DFT results

Task: estimate the r2SCAN+rVV10 with HSE06 band edges result for tantalum at the molybdenum position (Ta_Mo) in 2H-MoS2 (P6_3/mmc, No. 194).
Answer: (-1/0) thermodynamic transition level above the valence band edge 0.09 eV

Task: estimate the DFT-HSE06 result for a barium–fluorine defect pair (Ba_Hf–F_i) in monoclinic HfO2 (remark: Ba_Hf–F_i can rearrange into a lower defect).
Answer: (-1/0) thermodynamic transition level above the valence band edge 0.94 eV, (-1/0) thermodynamic transition level below the conduction band edge 4.75 eV, (-3/-1) thermodynamic transition level above the valence band edge 2.21 eV and (-3/-1) thermodynamic transition level below the conduction band edge 3.47 eV

Task: estimate the r2SCAN+rVV10 with HSE06 band edges result for a missing zinc atom (v_Zn) in ordered Cd0.5Zn0.5Te (P3m1, No. 156).
Answer: (-1/0) thermodynamic transition level above the valence band edge 0.17 eV, (-1/0) thermodynamic transition level below the conduction band edge 1.52 eV, (-2/-1) thermodynamic transition level above the valence band edge 0.30 eV and (-2/-1) thermodynamic transition level below the conduction band edge 1.39 eV

Task: estimate the DFT-HSE06 result for In on Ga's site next to Mg on Ga's site in wurtzite GaN (P63mc) (remark: a level of In_Ga–Mg_Ga(0) may be missing).
Answer: (-1/0) thermodynamic transition level above the valence band edge 0.12 eV and (-1/0) thermodynamic transition level below the conduction band edge 3.08 eV

Q: What does DD-RSH-CAM give for the arsenic interstitial (As_i) in bixbyite In2O3?
A: The (0/+1) thermodynamic transition level above the valence band edge is 3.67 eV and the (0/+1) thermodynamic transition level below the conduction band edge is 0.03 eV.

Task: estimate the DFT-r2SCAN result for an aluminum–magnesium defect pair (Al_Ga–Mg_Ga) in β-Ga2O3.
Answer: (0/+1) thermodynamic transition level above the valence band edge -0.10 eV and (-1/0) thermodynamic transition level above the valence band edge 0.26 eV

Q: What does DFT-HSE06 give for a missing tellurium atom (v_Te) in ordered Mg0.5Cd0.5Te0.25Se0.75 (C2, No. 5) (remark: further charges may be stable)?
A: The (0/+2) thermodynamic transition level above the valence band edge is 1.35 eV and the (0/+2) thermodynamic transition level below the conduction band edge is 1.04 eV.

Q: What does DFT-HSE06 give for a zinc-on-gallium antisite (Zn_Ga) in ZnGa2Se4 (P-42m, No. 111) (remark: further charges may be stable)?
A: The (-1/0) thermodynamic transition level above the valence band edge is 0.33 eV and the (-1/0) thermodynamic transition level below the conduction band edge is 1.85 eV.

Task: estimate the r2SCAN with HSE06 band edges result for a missing oxygen atom (v_O) in Nb2P4O15 (P2_1, No. 4) (site 2a at 0.48 0.77 0.72) (remark: further charges may be stable).
Answer: (+1/+2) thermodynamic transition level above the valence band edge 3.15 eV and (+1/+2) thermodynamic transition level below the conduction band edge 2.19 eV

Task: estimate the DFT-HSE06 result for a silicon–nitrogen defect pair (Si_C–N_i) in 4H-SiC (remark: Si_C–N_i can rearrange into a lower defect).
Answer: (-1/+1) thermodynamic transition level above the valence band edge 2.30 eV and (-1/+1) thermodynamic transition level below the conduction band edge 0.84 eV

Q: What does PBE0 give for the sodium interstitial (Na_i) in α-quartz SiO2 (P3_221, No. 154) (remark: the host may rearrange around Na_i(-1))?
A: The (-1/+1) thermodynamic transition level above the valence band edge is 7.18 eV.

Q: What does r2SCAN with HSE06 band edges give for a silver-on-tantalum antisite (Ag_Ta) in Ag2Ta4O11 (R-3c, No. 167) (site 6b at 0 0 0)?
A: The (-4/-3) thermodynamic transition level above the valence band edge is 2.13 eV and the (-4/-3) thermodynamic transition level below the conduction band edge is 2.00 eV.

Q: What does DFT-HSE06 give for vanadium at the bismuth position in alpha-BiAsO4?
A: The (+1/+2) thermodynamic transition level above the valence band edge is 0.83 eV, the (+1/+2) thermodynamic transition level below the conduction band edge is 3.99 eV, the (0/+1) thermodynamic transition level above the valence band edge is 1.58 eV, the (0/+1) thermodynamic transition level below the conduction band edge is 3.24 eV, the (-1/0) thermodynamic transition level above the valence band edge is 3.15 eV and the (-1/0) thermodynamic transition level below the conduction band edge is 1.66 eV.

Q: What does r2SCAN with HSE06 band edges give for N on S's site in AgBi2InS5 (Cmc21) (site 4a at 0 0.15 0.92) (remark: further charges may be stable)?
A: The (-1/+1) thermodynamic transition level above the valence band edge is 0.42 eV and the (-1/+1) thermodynamic transition level below the conduction band edge is 1.44 eV.

Q: What does DFT-HSE06 give for magnesium at the indium position (Mg_In) in Bi3In5S12 (C2/m, No. 12) (site 2c at 0 0 0.5)?
A: The (-1/+1) thermodynamic transition level above the valence band edge is 0.15 eV and the (-1/+1) thermodynamic transition level below the conduction band edge is 1.94 eV.

Q: What does DFT-HSE06 give for a missing oxygen atom (v_O) in zircon-type ScAsO4 (remark: further charges may be stable)?
A: The (0/+2) thermodynamic transition level above the valence band edge is 2.33 eV and the (0/+2) thermodynamic transition level below the conduction band edge is 3.67 eV.